Computed values

## Zn3Bi (space group #166)
r2SCAN+rVV10 results
volume of the conventional unit cell (hexagonal axes, Z = 9): 691.2 Å³
volume per atom: 19.20 Å³

## NaMgAs (space group #166)
DFT (PBEsol) results
unit cell volume (hexagonal axes): 417.3 Å³
number of formula units Z: 6

## AgSbSe3 (space group #12)
r2SCANh results
unit-cell volume: 548.4 Å³
number of atoms in the cell: 20
volume per atom: 27.42 Å³

## Sr2Ni3AuZn4 (space group #38)
MACE-MPA-0 (machine-learned potential) results
unit-cell volume (Z = 2): 383.4 Å³